DFT results

compound, space group, system, theory, result
HfSiO4, I41/amd, -1% biaxial strain in the (110) plane, DFT (PBEsol), "energy relative to the unstrained cell 2.301 meV/atom; mean in-plane stress, positive in tension -3.444 GPa"
delafossite YCuO2, R-3m, +1.6% biaxial strain parallel to (0001), WC, "energy relative to the unstrained cell 4.478 meV/atom; mean in-plane stress, positive in tension 2.885 GPa"
cubic TaIrSi, F-43m, -1.5% [111] uniaxial strain, PET-MAD-S 1.6 (machine-learned potential), "energy relative to the unstrained cell 3.408 meV/atom; uniaxial stress, positive in tension -4.259 GPa"
B3 zinc(II) oxide, -, "uniaxial [110] strain of -2.4%, laterally clamped", CHGNet 0.3.0 (machine-learned potential), "energy relative to the unstrained cell 3.955 meV/atom; uniaxial stress, positive in tension -4.360 GPa"
orthorhombic aluminium niobate (AlNbO4), Cmmm, "uniaxial [100] strain of +3%, laterally clamped", SCAN, "energy relative to the unstrained cell 16.16 meV/atom; uniaxial stress, positive in tension 17.08 GPa"
orthorhombic K2TlPO4, Imm2, +1.5% biaxial strain parallel to (001), MACE-MPA-0 (machine-learned potential), "energy relative to the unstrained cell 1.673 meV/atom; mean in-plane stress, positive in tension 0.946 GPa"
rhombohedral InGa3BP5, R3m, "-2.25% (11-20) biaxial strain, out-of-plane dimension fixed", GFN1-xTB (tight binding), "energy relative to the unstrained cell 13.80 meV/atom; mean in-plane stress, positive in tension -4.957 GPa"
monoclinic ordered Ge0.25Si0.75, P2/m, -1% biaxial strain parallel to (010), DFT (PBEsol), "energy relative to the unstrained cell 2.528 meV/atom; mean in-plane stress, positive in tension -1.963 GPa"